DFT results

## BaIn5Pt2 (space group Immm, No. 71)
DFT-r2SCAN results
bulk modulus K: 68 GPa

## Nb2AlC (space group P63/mmc), on the lattice of Zr2AlC
DFT-r2SCAN results
bulk modulus K: 67 GPa
experimental value: unstrained Nb2AlC (P63/mmc): bulk modulus = 165 GPa (sound velocities)